Calculated properties

Calculations on the Li$_{\mathrm{i}}^{×}$ defect in beta-FeSO$_4$ (48-atom supercell, elemental reference states) with GGA-PBEsol yield a defect formation energy of -1.33 eV.
Calculations on a-ZrLaO$_x$N$_y$ (Zr:La = 79:21, O:N = 89:11) with r2SCAN+rVV10 (remark: a learned potential made the glass; this method failed its lab check; its conductivities tend to be low) yield an Allen–Feldman thermal conductivity κ$_{AF}$ at room temperature of 0.902 W m⁻¹ K⁻¹ and an α(300 K) of 0.379 mm²/s.
Calculations on Tl8NpSe6 (space group R-3) with r2SCAN+rVV10 yield a mean Bader atomic volume of thallium of 32.5 Å³, a mean Bader atomic volume of neptunium of 20.9 Å³ and a mean Bader atomic volume of selenium of 31.9 Å³.
With r²SCAN, we obtain for La$_3$Tl$_2$Zn (space group P-3m1) a ρ of 8.179 g cm⁻³, an average distance from each atom to its closest neighbor of 3.340 angstrom, a lattice parameter along the a axis of 5.538 angstrom, a c lattice constant of 6.809 angstrom, an average distance between Tl and its 8 nearest neighbours of 3.401 angstrom and an average distance between Zn and its 8 nearest neighbours of 3.386 angstrom.